compound, symmetry, theory, result
CsLuRuH6, F-43m, HLE16, ε∞ (isotropic average) 4.888; long-wavelength refractive index n∞ averaged over polarisation directions 2.211; optical birefringence (extraordinary minus ordinary) 0.000
C₁₄H₂₂Cu₃O₁₆S₂, #2, r2SCAN+rVV10, electron DOS effective mass 16 m_0; electron effective density of states (Nc) at 300 K 1.6e+21 per cm³; spacing of the two lowest conduction bands in the spin channel of the CBM 0.02 eV; hole density-of-states effective mass 16 m_0; effective density of states in the valence band at 300 K 1.7e+21 per cm³; energy separation to the next valence band of the same spin 0.32 eV